DFT results

According to PET-OMat-S (machine-learned potential), KNaH4N2 in Pm has a volume of the unit cell of 101.2 Å³ and a number of atoms in the cell of 8. According to r²SCAN, tetragonal Ru₂MoAl in P4/mmm has a unit-cell volume (Z = 1) of 55.60 Å³. At the r²SCAN level, MgZnTe2 in I-42d shows a cell volume V of 498.2 Å³ and a number of formula units Z of 4. According to r²SCAN+SOC, orthorhombic AuIn in Pnma has a volume of the conventional unit cell of 168.5 Å³, a number of atoms in the cell of 8 and a volume per atom of 21.06 Å³. According to PBEsol, alpha-Hf has a unit cell volume of 43.28 Å³ and a number of atoms in the cell of 2. At the PBEsol level, orthorhombic NbCr₂MoN₄ in Pmm2 shows a volume of the conventional unit cell of 72.79 Å³ and a number of atoms in the cell of 8. According to GFN1-xTB (tight binding), tetragonal In₂Ga₂BAs₅ in I-4m2 has a volume of the conventional unit cell (20 atoms) of 447.7 Å³ and a volume per atom of 22.38 Å³. At the r²SCAN+rVV10 level, tetragonal Rb₂PtBr₅ in I4/mmm shows a cell volume V of 1104 Å³ and a number of atoms in the cell of 32. According to PET-OMAD-S (machine-learned potential), zinc blende CdS in F-43m has a unit cell volume of 197.9 Å³, a number of atoms in the cell of 8 and a volume per atom of 24.74 Å³. According to r²SCAN, MgAgZn2Se4 in I-42m has a conventional cell volume of 390.3 Å³ and a number of atoms in the cell of 16. According to r²SCAN+rVV10, orthorhombic Na₂TiAs₂ in Ibam has a volume of the unit cell (20 atoms) of 503.8 Å³. According to r²SCAN, CaPt4Ge2 in P42/mnm has a unit cell volume (14 atoms) of 241.5 Å³. At the PBEsol level, triclinic In₅As₂P₂Sb in P1 shows a unit cell volume (10 atoms) of 279.9 Å³ and a volume per atom of 27.99 Å³. At the vdW-DF-cx level, L12 Fe₃Ga shows a unit cell volume of 46.85 Å³ and a number of formula units Z of 1. At the r²SCAN level, orthorhombic Nb₂BC in Cmcm shows a unit cell volume of 184.2 Å³, a number of atoms in the cell of 16 and a volume per atom of 11.51 Å³. According to LDA, rhombohedral SnCdSeTe in R3m has a cell volume (hexagonal axes) of 312.6 Å³ and a number of atoms in the cell of 12. According to PBEsol, ScIn3C3 in P63/mmc has a conventional cell volume of 212.2 Å³, a number of atoms in the cell of 14 and a volume per atom of 15.16 Å³. At the r²SCAN level, cubic Y₆Pd₁₃Ga₄ in Im-3m shows a volume of the conventional unit cell (46 atoms) of 851.0 Å³ and a volume per atom of 18.50 Å³. According to CHGNet 0.3.0 (machine-learned potential), monoclinic InAl₃N₄ in Pm has a cell volume of 95.17 Å³ and a number of formula units Z of 1. According to HISS, monoclinic Ca₂HfZrAs₄ in P2/m has a cell volume V of 183.3 Å³ and a number of atoms in the cell of 8. According to r²SCAN, SrLa in I-4m2 has a volume of the conventional unit cell (Z = 8) of 741.4 Å³. According to HSE06, rhombohedral Ba₃Ca₃Bi₂SbH₃ in R32 has a volume of the conventional unit cell (hexagonal axes) of 1052 Å³, a number of formula units Z of 3 and a volume per atom of 29.21 Å³. According to PBEsol, rhombohedral Ca₂Co₃Pb in R-3m has a volume of the conventional unit cell (hexagonal axes) of 317.7 Å³, a number of formula units Z of 3 and a volume per atom of 17.65 Å³. According to rVV10, monoclinic Sr₄Te₂Br₃Cl in Cm has a cell volume V (20 atoms) of 695.9 Å³. According to PBE, orthorhombic Ni₂O₃ in Pbcn has a cell volume V of 177.8 Å³, a number of formula units Z of 4 and a volume per atom of 8.890 Å³. According to MACE-MPA-0 (machine-learned potential), TiMoN2 in P-6m2 has a conventional cell volume (4 atoms) of 39.31 Å³ and a volume per atom of 9.828 Å³. According to vdW-DF2, monoclinic In₂SSeTe in P2₁/m has a unit cell volume (Z = 2) of 317.8 Å³. At the r²SCAN+rVV10 level, K2AgSbCl8 in P-1 shows a conventional cell volume of 329.6 Å³, a number of atoms in the cell of 12 and a volume per atom of 27.47 Å³. At the PBE level, B3NPAs in P3m1 shows a cell volume V (Z = 1) of 63.69 Å³. According to r²SCAN+rVV10, orthorhombic AuSb in Pmma has a unit-cell volume (8 atoms) of 178.6 Å³. According to PBEsol, orthorhombic EuPt in Cmcm has a cell volume V of 184.4 Å³, a number of atoms in the cell of 8 and a volume per atom of 23.05 Å³. At the r²SCAN level, ScNbSnC in P-3m1 shows a volume of the unit cell of 135.5 Å³ and a number of formula units Z of 2.